Calculated properties

- Ag2V3S6Te (P-62m), Zn substituting for Ag, 1 in 6: PBEsol+DMFT largest local d moment surviving at long times in the paramagnet 0.264 Bohr magnetons, largest instantaneous d-shell magnetic moment 1.824 Bohr magnetons
- CsFeMo₂O₈ (P3̄m1): PBEsol+DMFT (remark: not the ground state) largest local d moment surviving at long times in the paramagnet 4.633 Bohr magnetons, largest instantaneous d-shell magnetic moment 4.670 Bohr magnetons
- RhO2 (R-3m): PBEsol+DMFT largest local d moment surviving at long times in the paramagnet 0.251 Bohr magnetons, largest instantaneous d-shell magnetic moment 1.365 Bohr magnetons, ratio of the quasiparticle effective mass to the band mass 1.252
- Ta2TiSi3C6 (P3m1): PBEsol+DMFT largest local d moment surviving at long times in the paramagnet 0.074 Bohr magnetons, largest instantaneous d-shell magnetic moment 1.464 Bohr magnetons, ratio of the quasiparticle effective mass to the band mass 1.022